BaCaS₂ (R-3m, rhombohedral), +1.6% biaxial strain in the (0001) plane; PET-MAD-S 1.6 (machine-learned potential); energy relative to the unstrained cell 4.110 meV/atom; mean in-plane stress, positive in tension 1.439 GPa
As₅Ca₄Cu₃Zn₂ (P6₃/mmc, hexagonal); r2SCAN meta-GGA; volume 20.2 Å³ per atom
O₁₂PaPu₆ (R-3, rhombohedral); HSE06 hybrid DFT; theoretical least direct gap 0.15 eV
SSe₃W₂ (P-1, triclinic); rev-vdW-DF2; formation energy -0.56 eV per atom
Cu₂GaInO₄ (P-3m1, trigonal), indium-on-copper antisite defect (In_Cu); r2SCAN with HSE06 band edges (remark: further charges may be stable); zero phonon line (electron capture at charge +2) 1.21 eV; relaxation energy (electron capture at charge +2) 0.28 eV; mean phonon energy (electron capture at charge +2) 63 meV; lower bound on the Huang Rhys factor (electron capture at charge +2) 4.4; emission peak if radiative (electron capture at charge +2) 0.92 eV
AlGaRh (I4mm, tetragonal); r2SCAN meta-GGA; electrons per atom (filled shells, Al 3p) 2.0; band centre from the Fermi level (filled shells, Al 3p) -4.68 eV
MgPtRhTi (F-43m, cubic); r2SCAN meta-GGA; permittivity at 633 nm (ε1) 4.3; permittivity at 633 nm (ε2) 16
FO₄VZr (C2/m, monoclinic), hole transport; r2SCAN with spin–orbit coupling (remark: The holes are so heavy that they may hop rather than move in bands, which the calculation assumes); Seebeck coefficient at 900 K (doping 1e+18 per cm³) 812 μV/K; Seebeck coefficient at 900 K (doping 1e+19 per cm³) 614 μV/K; Seebeck coefficient at 900 K (doping 1e+20 per cm³) 415 μV/K; Seebeck coefficient at 900 K (doping 1e+21 per cm³) 212 μV/K
CsF₆K₂Rb₃ (C2/m, monoclinic); r2SCAN meta-GGA; mean Bader charge (Cs) 0.89 e; mean Bader charge (Rb) 0.88 e; mean Bader charge (K) 0.88 e; mean Bader charge (F) -0.88 e
P6₃/mmc Zr₃Al₃C₅(0001) deposited on Fm-3m Rb₂SnCl₆(111); r2SCAN+rVV10 (remark: this method failed a lab check: work of separation); work of separation 1.78 J/m²
tetragonal rutile tin(IV) oxide, +1.2% shear strain between [001] and [110]; DFT (PBEsol); lowest optical phonon at the zone centre (negative if imaginary) 104.2 cm⁻¹
Ti6CuSb2 (P-62m); r2SCAN meta-GGA; elastic constant (C11) 219 GPa; elastic constant (C12) 101 GPa; elastic constant (C13) 78.3 GPa; elastic constant (C33) 160 GPa; elastic constant (C44) 80.7 GPa
F₄LiV (P2/c, monoclinic); r2SCAN+U; magnetisation 0.36 T
Al₃La₃O₁₂Sc₂ (Ia-3d, cubic), temperature: 300; Boltzmann equation in r2SCAN; mean lattice thermal conductivity in r2SCAN at 300 K 7 W/(m K); lattice thermal conductivity in its worst direction at 300 K by the Boltzmann equation in r2SCAN 6.98 W/(m K); ratio of the best direction's lattice thermal conductivity to the worst's at 300 K by the Boltzmann equation in r2SCAN 1.00; mean width of the phonons, as a share of their frequency, at 300 K by the Boltzmann equation in r2SCAN 1.28 %; share of the lattice thermal conductivity that is tunnelling between modes at 300 K by the Boltzmann equation in r2SCAN 12.32 %
Ni₂Pt (Pm, monoclinic); r2SCAN meta-GGA; net magnetic moment 0.67 μB per atom
neodymium orthoarsenate (NdAsO₄) (I4₁/a, tetragonal), hole transport; r2SCAN with spin–orbit coupling (remark: The holes are so heavy that they may hop rather than move in bands, which the calculation assumes); highest power factor over relaxation time (300 K) 19 ×10¹⁰ W/(m K² s); highest power factor over relaxation time (600 K) 28 ×10¹⁰ W/(m K² s); highest power factor over relaxation time (900 K) 31 ×10¹⁰ W/(m K² s)
Ba2AcIrO6 (C2/m); r2SCAN meta-GGA; sizes of spin moments (with spin-orbit coupling, Ir) 0.74 μB
chromium gallium carbide MAX phase; DFT (PBEsol); volume 10.8 Å³ per atom
P4/nmm LaOF(001) on Cmce Ba2PdF6(100); r2SCAN+rVV10; work of separation 1.35 J/m²; shortest distance across 2.48 Å; interface dipole 0.593 eV
yttrium oxytungstate (Y₂WO₆) (P2₁2₁2₁, orthorhombic); r2SCAN meta-GGA; largest Pockels coefficient 3.52 pm/V; largest n3r 31.2 pm/V; largest n3r over the permittivity along the field 1.19 pm/V
(111)-oriented AlBe₄Y surface (F-43m, cubic); r2SCAN meta-GGA (remark: perhaps lowered by a distortion); surface energy 0.93 J/m²
AcGaO3 (Pm-3m), (210) surface; r2SCAN meta-GGA; surface ionization energy 5.43 eV
palladous bromide (PdBr₂) (C2/c, monoclinic); r2SCAN+rVV10; field gradient Vzz (Br) -41.6 ×10²¹ V/m²; field gradient's asymmetry (Br) 0.07; quadrupole coupling size (Br) 310 MHz; highest NQR line (Br) 155 MHz
AgAl₂BrTe₃ (Cm, monoclinic); r2SCAN+rVV10; electron mass (along b) 0.16 m_e; electron mass (at 7° from c) 0.91 m_e; electron mass (at 7° from the normal to the bc plane) 2.7 m_e
Cr₃Fe (Cmcm, orthorhombic), -1.6% biaxial strain in the (001) plane; r2SCAN meta-GGA; theoretical band gap 0.00 eV
Ga₂O₆VZn (C2/c, monoclinic); r2SCAN+U; mean electron effective mass 4.50 electron masses
In2Cr3Cl8 (P-3m1); r2SCAN+rVV10; theoretical least direct gap 0.38 eV
C2F6Te (P21/m); GW (G₀W₀@HSE06); theoretical band gap 5.58 eV
Ca₂NNbO₃ (Cmc2₁, orthorhombic), at 600 K; r2SCAN meta-GGA; lattice thermal conductivity within one 100 nm grain (a) 2.7 W/(m K); lattice thermal conductivity within one 100 nm grain (b) 3.1 W/(m K); lattice thermal conductivity within one 100 nm grain (c) 3.9 W/(m K)
HgS₄Zn₃ (R3m, rhombohedral); r2SCAN meta-GGA; volume 21.0 Å³ per atom
P-62m Pd2Ge(10-10) on P63mc CdS(11-20); r2SCAN+rVV10 (remark: this method failed a lab check: work of separation); work of separation 1.09 J/m²
BaSrAg2Se2F2 (P4mm), holes; r2SCAN with spin–orbit coupling; highest power factor over relaxation time (300 K) 7.2 ×10¹⁰ W/(m K² s); highest power factor over relaxation time (600 K) 20 ×10¹⁰ W/(m K² s); highest power factor over relaxation time (900 K) 31 ×10¹⁰ W/(m K² s)